First-principles data

Within SevenNet-0 (machine-learned potential), Mg₃CdZn₄O₈ (space group No. 6) is found to have a volume of the conventional unit cell of 205.5 Å³ and a number of formula units Z of 1.
Within r²SCAN, Ba5V3O12F (space group P63/m) is found to have a unit-cell volume (Z = 2) of 744.2 Å³ and a volume per atom of 17.72 Å³.